| compound | space group | case | experimental value | functional | remark | result |
|---|---|---|---|---|---|---|
| Nb2AuAl3 | P63/mmc | (20-21) surface | - | RPBE | on (20−21), with the saddle 0.36 eV below the gas | Ea(H2(g) dissociative adsorption, RPBE) 0.00 eV |
| tetragonal TlAlF4 | I4/mcm | - | - | r²SCAN+SOC | - | spin splitting of the valence band 0.00 meV; α (VB spin splitting) 0.00 eV Å; SOC-induced conduction-band spin splitting 0.00 meV; SOC-induced spin-splitting parameter α (conduction band) 0.00 eV Å |
| tetragonal CoPd5P | P4/mmm | - | - | r2SCAN meta-GGA | - | modulus of rigidity (G) 64.3 GPa; E-modulus 172 GPa; Poisson ratio (ν) 0.34; ρ 10.1 g/cm^3; bulk modulus of elasticity 179 GPa; Ranganathan–Ostoja-Starzewski anisotropy index 0.44 |
| tetragonal Sc4NiIn3 | P4/mmm | spins alternating (100) planes | - | SOGGA11 | - | V/N 22.2 Å3/atom |
| rhombohedral K3Na3MnBr8 | R-3m | - | - | r²SCAN+U+rVV10 | - | paramagnetic Curie temperature θp -1.9 K |
| Cu2As on ZnO(000-1) | - | - | - | r²SCAN with HSE06 band edges | this method failed its lab check | n-type Schottky barrier 0.67 eV; p-type Schottky barrier 1.82 eV |
| AlAs | - | interstitial H atom (H_i) | - | HSE06 hybrid DFT | - | metastable transition level ε(+/0) measured from the VBM 1.60 eV; metastable donor ionization energy (+/0) 0.49 eV; metastable acceptor ionization energy (0/-) 0.47 eV; metastable transition level ε(0/-) measured down from the CBM 1.62 eV |
| Tl2GeSe3 | P-1 | - | - | r²SCAN+rVV10 | - | gravimetric heat capacity at constant volume (298 K) 0.201 J/g·K |
| tetragonal La2ScIr4Si3 | P-4m2 | - | - | r2SCAN meta-GGA | - | ΔEf -1.09 eV per atom |
| rhombohedral CdAlSbS | R3m | - | - | HSE06+SOC | - | intrinsic charge-carrier density (ni, 600 K) 3.6e+15 per cm³; intrinsic charge-carrier density (ni, 900 K) 1.1e+17 per cm³ |
| orthorhombic Cs2Sn2Br2Cl3I | Amm2 | - | - | DFT (PBEsol) | doubtful | average electronic part of the relative permittivity 6.040; directionally averaged long-wavelength refractive index 2.458 |
| Ni4SiTe7 | P3m1 | - | - | r2SCAN meta-GGA | - | V/N 23.2 Å3/atom |
| rhombohedral Ba3SrZn2W2O12 | R3m | K replacing Ba (K_Ba), site 3a at 0 0 0.25 | - | r²SCAN with HSE06 band edges | - | ZPL (e⁻ capture at q = 0) 3.74 eV; E_rel (e⁻ capture at q = 0) 1.30 eV; average vibrational quantum for electron capture by a centre of charge 0 50 meV; lower-bound estimate of the Huang–Rhys parameter S for electron trapping in charge state 0 25.7; classical energy barrier to non-radiative electron capture by the defect in charge state 0 1.15 eV; photoluminescence peak energy for radiative recombination of a conduction-band electron with the defect in charge state 0 2.44 eV |
| Y3Pt4 | R-3 | - | - | r2SCAN meta-GGA | - | incompressibility 122 GPa |
| cubic Cu5FeO8 | F-43m | - | - | r²SCAN+U | - | pressure coefficient of the band gap dE_g/dP 1.8 meV/GPa; calculated band gap volume deformation potential -0.34 eV; calculated dE_g^dir/d ln V -1.14 eV; relative change in magnetic moment per unit volumetric strain, (dM/M)/(dV/V) 0.16; bulk modulus of elasticity 191 GPa |
| hexagonal InAlO3 | P63/mmc | gap: G0W0, wavelength: 589, thickness: 500 | - | an independent-particle absorption spectrum (r²SCAN, shifted to G0W0's gap) | - | calculated optical absorption edge minus bandgap 0.44 eV; n(589 nm) 1.82; double refraction for 589 nm light 0.043 |
| triclinic Bi4Ta2O11 | P-1 | - | - | M05 | - | calculated direct gap Eg,dir 4.943 eV |
| tetragonal Ti2MnIr2AgAl2 | P-4m2 | - | - | r2SCAN meta-GGA | - | reflectivity at 450 nm 52 %; reflectivity at 550 nm 55 %; reflectivity at 633 nm 49 %; reflectivity at 650 nm 49 % |
| SrNbNiAs2 | I-4m2 | - | - | r2SCAN meta-GGA | - | relative change in magnetic moment per unit volumetric strain, (dM/M)/(dV/V) 7.63; bulk modulus of elasticity 72.8 GPa |
| orthorhombic HfTa2C3 | Immm | - | - | PBEsol+SOC | - | plasma frequency 6.7 eV; rms electron speed at EF 0.83 ×10⁶ m/s; N_↑(EF) + N_↓(EF) 0.28 per eV per atom; electron-phonon coupling parameter λep 0.59; transport electron-phonon coupling constant 0.73; λtr-weighted median phonon energy 19 meV |
| trigonal S | P3221 | - | S (octahedral (orthorhombic), Fddd): density 2.07 g/cm³ (273 K) | HSE06+D3 | - | length of lattice vector a 8.030 Å; lattice parameter c 4.326 Å; ρ 1.983 g/cm^3; avg. NN distance rNN 2.041 Å; minimum first-shell coordination distance d_min of S 2.039 Å; first-shell S bond distance (max.) 2.045 Å |
| Na2BeF4 | Ama2 | (100) surface | - | r2SCAN meta-GGA | - | surface energy per unit area 0.43 J/m² |
| CoZrP glass (atomic ratio Co:Zr:P = 74:8:18) | - | - | - | r2SCAN meta-GGA | a learned potential made the glass | mass density 8.00 g/cm^3 |
| (NO)(IF5)(NO3) | P-1 | - | - | r²SCAN+rVV10 | - | V/N 13.2 Å3/atom |
| monoclinic Pt4B3 | C2/c | (100) slab, terminated by Pt over B and, on the other side, terminated by B over Pt | - | r2SCAN meta-GGA | - | avg. surface energy γs 1.18 J/m²; tensile surface stress averaged over both faces and all in-plane directions 5.0 N/m |
| monoclinic CoNi3Si4 | Pm | - | - | r2SCAN meta-GGA | - | ΔEf -0.47 eV per atom |
| TmAu(110) (Pm-3m)/ScNi2(110) (Fd-3m) stack | - | - | - | r²SCAN+rVV10 | - | work of separation W_sep 3.25 J/m²; minimum distance across the interface d_min 2.52 Å; contact potential difference (CPD) -0.600 eV |
| orthorhombic Y2CuFeO5 | Pnma | - | - | r²SCAN+U | - | ρ 5.06 g/cm^3; energy relative to competing phases 27 meV per atom |
| monoclinic AgSnO(PO4) | C2/c | - | - | r2SCAN meta-GGA | - | average phonon frequency of the Ag atoms 91 cm⁻¹; average phonon frequency of the Sn atoms 204 cm⁻¹; average phonon frequency of the P atoms 628 cm⁻¹; average phonon frequency of the O atoms 490 cm⁻¹ |
| Ge | Fd-3m | Ta migration by the interstitial mechanism, diamond-cubic, charge +1, unpaired electrons: 2 | - | r2SCAN meta-GGA | - | E_mig for 3D diffusion 1.11 eV |
| NiCrN2 | I-42d | - | - | r2SCAN meta-GGA | - | imaginary part of the interband dielectric function at 0.5 eV 31; imaginary part of the interband dielectric function at 0.75 eV 28; imaginary part of the interband dielectric function at 1 eV 23; imaginary part of the interband dielectric function at 1.25 eV 25; imaginary part of the interband dielectric function at 1.5 eV 17; imaginary part of the interband dielectric function at 2 eV 16 |
| hexagonal Mg3Rh2AgIn3 | P-62m | - | - | r2SCAN meta-GGA | - | EFG tensor eigenvalue Vzz for Mg 1.21 ×10²¹ V/m²; EFG asymmetry parameter η at the Mg site 0.24; absolute value of the nuclear quadrupole coupling constant of magnesium 5.81 MHz; highest nuclear quadrupole resonance frequency of magnesium 1.72 MHz; EFG tensor eigenvalue Vzz for Rh 2.76 ×10²¹ V/m²; EFG asymmetry parameter η at the Rh site 0.00 |